{"formula": "Zn2NiMn3O8", "sg": "C2/m", "xc": "r2SCAN+U shifted to the HSE06 gap", "calculated offset of the absorption onset above the band gap [eV]": 0.45, "direct absorption onset at α = 10 μm⁻¹ [eV]": 2.43, "α at 589 nm (direct transitions only) [per μm]": 3.9, "ideal solar cell efficiency η (thickness L = 0.5 μm, direct absorption) [%]": 18.1}
{"formula": "monoclinic KAsH", "sg": "C2/m", "xc": "r2SCAN shifted to the HSE06 gap", "calculated offset of the absorption onset above the band gap [eV]": 0.18, "direct absorption onset at α = 10 μm⁻¹ [eV]": 2.66, "α at 589 nm (direct transitions only) [per μm]": 3.5, "ideal solar cell efficiency η (thickness L = 0.5 μm, direct absorption) [%]": 21.2}
{"formula": "monoclinic K2FeF6", "sg": "C2/m", "xc": "r2SCAN+U shifted to the HSE06 gap", "calculated offset of the absorption onset above the band gap [eV]": 0.07, "direct absorption onset at α = 10 μm⁻¹ [eV]": 2.33, "α at 589 nm (direct transitions only) [per μm]": 0.00, "ideal solar cell efficiency η (thickness L = 0.5 μm, direct absorption) [%]": 10.6}
{"formula": "rhombohedral AgReF6", "sg": "R-3", "xc": "r2SCAN shifted to the HSE06 gap", "calculated offset of the absorption onset above the band gap [eV]": 0.11, "direct absorption onset at α = 10 μm⁻¹ [eV]": 1.93, "α at 589 nm (direct transitions only) [per μm]": 9.9, "ideal solar cell efficiency η (thickness L = 0.5 μm, direct absorption) [%]": 17.2}
{"formula": "orthorhombic SrPb4Se5", "sg": "Immm", "xc": "r2SCAN+rVV10 shifted to the HSE06 gap", "calculated offset of the absorption onset above the band gap [eV]": 0.16, "direct absorption onset at α = 10 μm⁻¹ [eV]": 2.11, "α at 589 nm (direct transitions only) [per μm]": 9.9, "ideal solar cell efficiency η (thickness L = 0.5 μm, direct absorption) [%]": 28.9}
{"formula": "orthorhombic Li2CeSbS4", "sg": "Imma", "xc": "r2SCAN shifted to the HSE06 gap", "calculated offset of the absorption onset above the band gap [eV]": 0.53, "direct absorption onset at α = 10 μm⁻¹ [eV]": 4.15, "α at 589 nm (direct transitions only) [per μm]": 0.00, "ideal solar cell efficiency η (thickness L = 0.5 μm, direct absorption) [%]": 6.2}
{"formula": "monoclinic AgZnInTe3", "sg": "Cm", "xc": "r2SCAN+rVV10 shifted to the HSE06 gap", "calculated offset of the absorption onset above the band gap [eV]": 0.29, "direct absorption onset at α = 10 μm⁻¹ [eV]": 2.32, "α at 589 nm (direct transitions only) [per μm]": 7.1, "ideal solar cell efficiency η (thickness L = 0.5 μm, direct absorption) [%]": 26.5}
{"formula": "CaTmCuSe2S", "sg": "Cmcm", "xc": "r2SCAN shifted to the HSE06 gap", "remark": "4f levels left out", "calculated offset of the absorption onset above the band gap [eV]": 0.80, "direct absorption onset at α = 10 μm⁻¹ [eV]": 3.61, "α at 589 nm (direct transitions only) [per μm]": 0.00, "ideal solar cell efficiency η (thickness L = 0.5 μm, direct absorption) [%]": 7.9}
{"formula": "orthorhombic NaCu3O2", "sg": "Ibam", "xc": "r2SCAN shifted to the HSE06 gap", "calculated offset of the absorption onset above the band gap [eV]": 0.14, "direct absorption onset at α = 10 μm⁻¹ [eV]": 3.30, "α at 589 nm (direct transitions only) [per μm]": 0.00, "ideal solar cell efficiency η (thickness L = 0.5 μm, direct absorption) [%]": 12.7}
{"formula": "CeCu2NpO2S2", "sg": "P4mm", "xc": "r2SCAN shifted to the HSE06 gap", "calculated offset of the absorption onset above the band gap [eV]": 0.35, "direct absorption onset at α = 10 μm⁻¹ [eV]": 3.12, "α at 589 nm (direct transitions only) [per μm]": 0.00, "ideal solar cell efficiency η (thickness L = 0.5 μm, direct absorption) [%]": 12.1}
{"formula": "tetragonal Mg3Ga2Cr12Se24", "sg": "I-4m2", "xc": "r2SCAN shifted to the HSE06 gap", "calculated offset of the absorption onset above the band gap [eV]": 0.32, "direct absorption onset at α = 10 μm⁻¹ [eV]": 2.02, "α at 589 nm (direct transitions only) [per μm]": 12, "ideal solar cell efficiency η (thickness L = 0.5 μm, direct absorption) [%]": 23.7}
{"formula": "monoclinic Tl2HgF8", "sg": "C2/m", "xc": "r2SCAN shifted to the HSE06 gap", "calculated offset of the absorption onset above the band gap [eV]": 1.01, "direct absorption onset at α = 10 μm⁻¹ [eV]": 4.61, "α at 589 nm (direct transitions only) [per μm]": 0.00, "ideal solar cell efficiency η (thickness L = 0.5 μm, direct absorption) [%]": 2.2}
{"formula": "tetragonal Ba2Ca2Sb2O", "sg": "I4/mmm", "xc": "r2SCAN+rVV10 shifted to the HSE06 gap", "calculated offset of the absorption onset above the band gap [eV]": 0.02, "direct absorption onset at α = 10 μm⁻¹ [eV]": 2.52, "α at 589 nm (direct transitions only) [per μm]": 6.9, "ideal solar cell efficiency η (thickness L = 0.5 μm, direct absorption) [%]": 29.9}
{"formula": "monoclinic La4N2Se3", "sg": "C2/c", "xc": "r2SCAN+rVV10 shifted to the HSE06 gap", "calculated offset of the absorption onset above the band gap [eV]": 0.18, "direct absorption onset at α = 10 μm⁻¹ [eV]": 3.35, "α at 589 nm (direct transitions only) [per μm]": 0.00, "ideal solar cell efficiency η (thickness L = 0.5 μm, direct absorption) [%]": 10.4}
{"formula": "rhombohedral CsCmPo2", "sg": "R-3m", "xc": "r2SCAN+rVV10 shifted to the HSE06 gap", "calculated offset of the absorption onset above the band gap [eV]": 0.17, "direct absorption onset at α = 10 μm⁻¹ [eV]": 2.49, "α at 589 nm (direct transitions only) [per μm]": 3.6, "ideal solar cell efficiency η (thickness L = 0.5 μm, direct absorption) [%]": 22.4}
{"formula": "Sc3AlC3", "sg": "Pnma", "xc": "r2SCAN shifted to the HSE06 gap", "calculated offset of the absorption onset above the band gap [eV]": 0.10, "direct absorption onset at α = 10 μm⁻¹ [eV]": 1.41, "α at 589 nm (direct transitions only) [per μm]": 19, "ideal solar cell efficiency η (thickness L = 0.5 μm, direct absorption) [%]": 19.4}
{"formula": "C12H14I6N2", "sg": "P-1", "xc": "r2SCAN+rVV10 shifted to the HSE06 gap", "calculated offset of the absorption onset above the band gap [eV]": 0.24, "direct absorption onset at α = 10 μm⁻¹ [eV]": 2.71, "α at 589 nm (direct transitions only) [per μm]": 0.24, "ideal solar cell efficiency η (thickness L = 0.5 μm, direct absorption) [%]": 16.2}
{"formula": "trigonal CdAt", "sg": "P-3m1", "xc": "r2SCAN shifted to the HSE06 gap+SOC", "calculated offset of the absorption onset above the band gap [eV]": 0.21, "direct absorption onset at α = 10 μm⁻¹ [eV]": 2.41, "α at 589 nm (direct transitions only) [per μm]": 5.2, "ideal solar cell efficiency η (thickness L = 0.5 μm, direct absorption) [%]": 26.5}
{"formula": "rhombohedral RbUTeSe", "sg": "R3m", "xc": "r2SCAN+rVV10 shifted to the HSE06 gap", "calculated offset of the absorption onset above the band gap [eV]": 0.00, "direct absorption onset at α = 10 μm⁻¹ [eV]": 1.13, "α at 589 nm (direct transitions only) [per μm]": 10, "ideal solar cell efficiency η (thickness L = 0.5 μm, direct absorption) [%]": 32.1}
{"formula": "monoclinic Na2PuGeSe4", "sg": "P2/m", "xc": "r2SCAN+rVV10 shifted to the HSE06 gap", "calculated offset of the absorption onset above the band gap [eV]": 0.11, "direct absorption onset at α = 10 μm⁻¹ [eV]": 0.90, "α at 589 nm (direct transitions only) [per μm]": 7.0, "ideal solar cell efficiency η (thickness L = 0.5 μm, direct absorption) [%]": 19.2}
{"formula": "monoclinic CaNF", "sg": "C2/m", "xc": "r2SCAN shifted to the HSE06 gap", "calculated offset of the absorption onset above the band gap [eV]": 0.21, "direct absorption onset at α = 10 μm⁻¹ [eV]": 2.75, "α at 589 nm (direct transitions only) [per μm]": 0.00, "ideal solar cell efficiency η (thickness L = 0.5 μm, direct absorption) [%]": 16.2}
{"formula": "orthorhombic SrY2Se4", "sg": "Pnma", "xc": "r2SCAN+rVV10 shifted to the HSE06 gap", "calculated offset of the absorption onset above the band gap [eV]": 0.72, "direct absorption onset at α = 10 μm⁻¹ [eV]": 3.55, "α at 589 nm (direct transitions only) [per μm]": 0.00, "ideal solar cell efficiency η (thickness L = 0.5 μm, direct absorption) [%]": 5.7}
{"formula": "monoclinic Ca6Bi2AsP", "sg": "P2_1/c", "xc": "r2SCAN shifted to the HSE06 gap+SOC", "calculated offset of the absorption onset above the band gap [eV]": 0.19, "direct absorption onset at α = 10 μm⁻¹ [eV]": 1.85, "α at 589 nm (direct transitions only) [per μm]": 23, "ideal solar cell efficiency η (thickness L = 0.5 μm, direct absorption) [%]": 28.9}
{"formula": "Ba2MgBiAs", "sg": "Cmc21", "xc": "r2SCAN+rVV10 shifted to the HSE06 gap", "calculated offset of the absorption onset above the band gap [eV]": 0.27, "direct absorption onset at α = 10 μm⁻¹ [eV]": 2.01, "α at 589 nm (direct transitions only) [per μm]": 14, "ideal solar cell efficiency η (thickness L = 0.5 μm, direct absorption) [%]": 20.7}